Calculated properties

chalcopyrite ZnSiAs2 (I-42d)
functional: PET-MAD-S 1.6 (machine-learned potential)
volume of the unit cell (Z = 4): 344.1 Å³
volume per atom: 21.51 Å³

CoRh2Sc4 (R-3m, rhombohedral)
functional: r2SCAN
volume of the unit cell (hexagonal axes): 383.9 Å³
number of formula units Z: 3
volume per atom: 18.28 Å³

C2MoW (P-6m2, hexagonal)
functional: r2SCAN
volume of the unit cell: 41.52 Å³
number of formula units Z: 1

O6PbSnTi (P42nm, tetragonal)
functional: r²SCAN+rVV10
volume of the unit cell: 216.7 Å³
number of atoms in the cell: 18

Cl2K4Se (I41/amd, tetragonal)
functional: r²SCAN+rVV10
volume of the unit cell (Z = 4): 939.7 Å³

pyrite-type TiO2 (Pa-3)
functional: PBEsol
volume of the unit cell (Z = 4): 114.0 Å³

Ba2F2Fe2OS2 (I4/mmm, tetragonal)
functional: r2SCAN
volume of the unit cell (18 atoms): 324.0 Å³
volume per atom: 18.00 Å³

Rh2CuZn3 (Cmmm)
functional: SevenNet-l3i5 (machine-learned potential)
volume of the unit cell (12 atoms): 163.4 Å³
volume per atom: 13.62 Å³

Ir6VW5 (Immm, orthorhombic)
functional: r2SCAN
volume of the unit cell: 352.6 Å³
number of atoms in the cell: 24
volume per atom: 14.69 Å³

As2KMn2 (I4/mmm, tetragonal)
functional: MACE-MPA-0 (machine-learned potential)
remark: not the ground state
volume of the unit cell: 212.8 Å³
number of atoms in the cell: 10

Ba2B10O17 (P-1)
functional: r2SCAN
volume of the unit cell: 625.8 Å³
number of atoms in the cell: 58
volume per atom: 10.79 Å³

AgBa4MgSn4 (Cm, monoclinic)
functional: PBEsol
volume of the unit cell (Z = 2): 663.0 Å³

Fe3In3Si2 (P-1)
functional: r2SCAN
volume of the unit cell (Z = 2): 261.3 Å³

C15 Ir2La
functional: revPBE+D3
volume of the unit cell: 444.0 Å³
number of formula units Z: 8

LiS2Sb (Cc, monoclinic)
functional: r²SCAN+rVV10
volume of the unit cell: 337.8 Å³
number of formula units Z: 4
volume per atom: 21.11 Å³

CMgN2 (R-3m, rhombohedral)
functional: r2SCAN
volume of the unit cell (hexagonal axes, Z = 3): 130.3 Å³
volume per atom: 10.86 Å³

Cl6FeTl (R-3, rhombohedral)
functional: r²SCAN+U
volume of the unit cell (hexagonal axes, 24 atoms): 576.5 Å³

HfV2Rh9 (P-3m1)
functional: MACE-MPA-0 (machine-learned potential)
volume of the unit cell (12 atoms): 172.9 Å³

AgSeO3 (P21/m)
functional: HSE06
volume of the unit cell (20 atoms): 253.6 Å³

Co3GaAl2In (C2/m)
functional: r2SCAN
volume of the unit cell (Z = 2): 193.8 Å³
volume per atom: 13.84 Å³

ScRuSn (P4/nmm)
functional: r2SCAN
volume of the unit cell: 123.1 Å³
number of atoms in the cell: 6

GeSb2SeSnTe4 (Cm, monoclinic)
functional: r2SCAN
volume of the unit cell (18 atoms): 582.5 Å³

ZrTi4N5 (R-3m)
functional: PBE
volume of the unit cell (hexagonal axes): 302.7 Å³
number of formula units Z: 3

N3WY (C2/c, monoclinic)
functional: r2SCAN
volume of the unit cell (Z = 8): 607.9 Å³